Mg3Au13 [P4mm] was studied in DFT-r2SCAN, where its mean interband ε2 from 800 to 2500 nm equals 50.

Rh₃CuGa₂ [#164] was studied in DFT-r2SCAN, where its mean interband ε2 from 800 to 2500 nm equals 21.

Within DFT-r2SCAN, Ca2Zn2Ge [C2/m] is found to have a mean interband ε2 from 800 to 2500 nm of 23.

YbAuSn [#44] was studied in DFT-r2SCAN, where its mean interband ε2 from 800 to 2500 nm equals 35.

Within DFT-r2SCAN, Ti₂TcGa [#123] is found to have a mean interband ε2 from 800 to 2500 nm of 28.

YAu₅ [#8] was studied in DFT-r2SCAN, where its mean interband ε2 from 800 to 2500 nm equals 39.

Within DFT-r2SCAN, UFe₂P₂ [#139] is found to have a mean interband ε2 from 800 to 2500 nm of 28.

Within DFT-r2SCAN, CaPtCuAl₅ [#44] is found to have a mean interband ε2 from 800 to 2500 nm of 30.

Ti₂MoZn [#123] was studied in DFT-r2SCAN, where its mean interband ε2 from 800 to 2500 nm equals 36.

Cu₂RhSeS₂ [#12] was studied in DFT-r2SCAN, where its mean interband ε2 from 800 to 2500 nm equals 17.

Within DFT-r2SCAN, cubic SrNbO₃ is found to have a mean interband ε2 from 800 to 2500 nm of 0.22.

Mn2Pt5Cu [I4/mmm] was studied in DFT-r2SCAN, where its mean interband ε2 from 800 to 2500 nm equals 36.

Te2Se [P-3m1] was studied in r2SCAN+rVV10, where its mean interband ε2 from 800 to 2500 nm equals 185.

Within DFT-r2SCAN, HfNiB₄ [#55] is found to have a mean interband ε2 from 800 to 2500 nm of 33.